First-principles data

PBE gives NaLiCoF4 [Cmcm] a net moment of 0.00 μB/atom.